compound; space group; theory; result
LuIn3; Pm-3m, cubic; GGA-PBEsol; "volume of the conventional unit cell (4 atoms) 92.60 Å³; volume per atom 23.15 Å³"
TaW3; P2/m, monoclinic; GGA-PBEsol; cell volume V (Z = 1) 64.27 Å³
Na2PdBr6; P-31m, trigonal; rev-vdW-DF2; "unit cell volume (Z = 1) 250.5 Å³; volume per atom 27.83 Å³"
RhPdZnIn; Cmm2; optPBE-vdW; "cell volume V 127.5 Å³; number of atoms in the cell 8"
MgCd3Hg2Te6; P3m1, trigonal; PET-OMAD-S (machine-learned potential); cell volume V (Z = 1) 410.8 Å³
AlNbO4; P-4m2; AM05; "unit cell volume 58.89 Å³; number of atoms in the cell 6"
ordered GaSe0.25S0.75; Cmmm, orthorhombic; r²SCAN; "volume of the unit cell 294.8 Å³; number of atoms in the cell 16"
Pb2OIF; Cmme; r²SCAN; "unit-cell volume 481.4 Å³; number of formula units Z 4"
Mg3TiRh4; P4/mmm; MACE-MPA-0 (machine-learned potential); volume of the unit cell (Z = 1) 120.0 Å³
ZrTiSn2C4; P3m1, trigonal; PET-OMat-S (machine-learned potential); "conventional cell volume 126.2 Å³; number of formula units Z 1; volume per atom 15.77 Å³"
NaZnF3; Pnma; GGA-PBE; "conventional cell volume 244.8 Å³; number of formula units Z 4"
YGeTe; P4/nmm, tetragonal; optB88-vdW; volume of the unit cell (Z = 2) 156.8 Å³